Within DFT-HSE06, amorphous Ga8Sb24Te68 (remark: a learned potential made the glass) is found to have a calculated E_gap (excl. tail states) of 1.275 eV.